alpha-diselenium dibromide by r2SCAN+rVV10 -> Br EFG Vzz 70.66 10²¹ V/m², Br quadrupolar asymmetry parameter ηQ 0.07, ⁷⁹Br NQR frequency 263.9 MHz, ⁷⁹Br quadrupolar coupling constant CQ 527.4 MHz
NaAuBr₄ (I4/mcm) by r2SCAN+rVV10 -> Br EFG Vzz 59.36 10²¹ V/m², Br quadrupolar asymmetry parameter ηQ 0.22, ⁷⁹Br NQR frequency 223.3 MHz, ⁷⁹Br quadrupolar coupling constant CQ 443.1 MHz